crystal, space group, system, functional, remark, result
Lu3HfPt4Sn4(102) surface, I-42m, -, r2SCAN meta-GGA, -, surface formation energy 1.42 J m-2
PdSeO4, C2/c, at the lattice parameters of PdSO4, HSE06+BSE, -, excitation energy of the lowest-lying bright excitonic state 2.996 eV
columbite-type MgV2O6, Pbcn, CB electrons, HSE06+SOC, -, (S²σ/τ)_max at T = 300 K 9.7 ×10¹⁰ W/(m K² s); (S²σ/τ)_max at T = 600 K 14 ×10¹⁰ W/(m K² s); (S²σ/τ)_max at T = 900 K 13 ×10¹⁰ W/(m K² s)
ZrGe2(021) surface, Cmcm, "top layer Ge, then Ge and Zr", r2SCAN meta-GGA, -, vacuum work function 4.67 eV
LiNb3O8, Cmcm, -, r2SCAN meta-GGA, -, centre of the most intense infrared absorption band 497 1/cm; intensity of the strongest IR band 4617 km/mol; ΣI_IR 16520 km/mol; largest ωLO among the polar modes 1021 1/cm
Ca3Al3NbSi2O14, P321, "vacant Al site, under the most favorable growth conditions for the defect", r2SCAN with HSE06 band edges, further charges may be stable, formation energy at the VBM for charge state +3 1.66 eV; formation energy at the VBM for charge state +2 3.01 eV; formation energy at the VBM for charge state +1 3.74 eV; formation energy at the VBM for charge state 0 5.97 eV; formation energy at the VBM for charge state -1 7.79 eV; formation energy at the VBM for charge state -2 9.75 eV
B8O, Cm, -, r2SCAN meta-GGA, -, centre of the most intense infrared absorption band 1090 1/cm; intensity of the strongest IR band 670 km/mol; ΣI_IR 2203 km/mol; largest ωLO among the polar modes 1172 1/cm
Ge2Sb2Se5, Cm, +0.5% uniaxial strain along [100], HSEsol, "doubtful: the cells may differ in a second way, such as a distortion that only some of them made, so their differences needn't come from the stated change", calculated bandgap energy 0.25 eV